According to r2SCAN, RbHg$_2$F$_5$ [Cmcm, #63] has a unit cell volume (32 atoms) of 613.8 Å³ and a volume per atom of 19.18 Å³.
According to r2SCAN, Sr2LaGaO5 [Fmmm] has a unit cell volume of 1056 Å³, a number of atoms in the cell of 72 and a volume per atom of 14.66 Å³.
At the r2SCAN level, K2PdPo2 [Immm] shows a unit cell volume of 351.0 Å³ and a number of atoms in the cell of 10.
According to HSE06, K5AgO2Te [P4/mmm] has a unit cell volume of 271.9 Å³ and a number of formula units Z of 1.
At the LDA level, CaZrSb2 [R-3m] shows a unit cell volume (hexagonal axes) of 314.6 Å³ and a number of atoms in the cell of 12.
At the r2SCAN+D3(BJ) level, RuO4 [I-42m] shows a unit cell volume of 150.4 Å³ and a number of atoms in the cell of 10.
At the PET-MAD-S 1.6 (machine-learned potential) level, cadmium tin diphosphide chalcopyrite shows a unit cell volume of 408.6 Å³ and a number of formula units Z of 4.
At the PW91 level, β-brass (CuZn) [Pm$\bar{3}$m, #221] shows a unit cell volume (Z = 1) of 25.21 Å³.
At the PBE level, ScCo$_6$Ge$_6$ [P6/mmm, #191] shows a unit cell volume of 171.9 Å³, a number of atoms in the cell of 13 and a volume per atom of 13.22 Å³.
According to PBEsol, TiNbCN [P4/mmm, #123] has a unit cell volume (Z = 1) of 40.92 Å³.
According to HSE06, chalcopyrite copper aluminium disulphide [I$\bar{4}$2d, #122] has a unit cell volume of 297.0 Å³ and a number of formula units Z of 4.
According to r2SCAN50, cubic potassium tantalum oxide has a unit cell volume (5 atoms) of 61.58 Å³.
According to LDA, Na$_3$Bi$_2$ [C2/c, #15] has a unit cell volume of 567.8 Å³ and a number of atoms in the cell of 20.
At the PBEsol level, NaHg$_2$GaS$_4$ [I$\bar{4}$2m, #121] shows a unit cell volume (Z = 2) of 384.9 Å³ and a volume per atom of 24.06 Å³.
According to r2SCAN+rVV10, Ba3GeSe [R3c] has a unit cell volume (hexagonal axes) of 1314 Å³ and a number of formula units Z of 6.
At the r2SCAN level, KTlGe2O6 [C2/c] shows a unit cell volume of 558.8 Å³ and a number of atoms in the cell of 40.
According to SevenNet-0 (machine-learned potential), AlIn$_2$Ga$_9$N$_{12}$ [Cm, #8] has a unit cell volume (Z = 2) of 590.0 Å³.
According to PBEsol, BaMg$_2$As$_2$ [C2/m, #12] has a unit cell volume of 264.2 Å³ and a number of formula units Z of 2.
At the PET-MAD-S 1.6 (machine-learned potential) level, MgMoSe4 [P2/c] shows a unit cell volume (Z = 2) of 279.5 Å³.
At the MACE-MPA-0 (machine-learned potential) level, CaPd$_4$O$_8$ [R$\bar{3}$m, #166] shows a unit cell volume (hexagonal axes, Z = 3) of 558.2 Å³.
According to LDA, W [P6/mmm] has a unit cell volume (3 atoms) of 47.30 Å³ and a volume per atom of 15.77 Å³.
At the r2SCAN level, A15 Ta3Au [Pm-3n] shows a unit cell volume (Z = 2) of 141.4 Å³.
At the LDA level, ordered K$_{0.4}$Li$_{0.6}$I [C2/m, #12] shows a unit cell volume of 626.0 Å³ and a number of atoms in the cell of 20.
At the GFN1-xTB (tight binding) level, GeSi2 [P3m1] shows a unit cell volume of 272.0 Å³, a number of formula units Z of 4 and a volume per atom of 22.66 Å³.
At the r2SCAN level, TiW3Al2C2 [P3m1] shows a unit cell volume (Z = 1) of 105.8 Å³.
At the r2SCAN level, NiAu2Cu5 [Pmmm] shows a unit cell volume (8 atoms) of 104.3 Å³.
According to PBEsol, BiSbIn$_2$O$_6$ [Pmn2$_1$, #31] has a unit cell volume (Z = 2) of 269.5 Å³.
At the r2SCAN level, ordered Ta$_{0.2}$Nb$_{0.8}$ [I4/m, #87] shows a unit cell volume (10 atoms) of 180.0 Å³.
According to r2SCAN, Ag$_7$Hg$_2$ [P$\bar{3}$m1, #164] has a unit cell volume of 168.1 Å³ and a number of atoms in the cell of 9.
At the PBE0 level, CsPbBiF$_6$ [P3m1, #156] shows a unit cell volume (9 atoms) of 175.9 Å³ and a volume per atom of 19.54 Å³.
At the PET-OMat-S (machine-learned potential) level, orthorhombic tridymite (silicon(IV) oxide) [C222$_1$, #20] shows a unit cell volume of 374.7 Å³ and a number of formula units Z of 8.
According to r2SCAN+rVV10, BaY$_2$Se$_4$ [Pnma, #62] has a unit cell volume of 803.9 Å³, a number of atoms in the cell of 28 and a volume per atom of 28.71 Å³.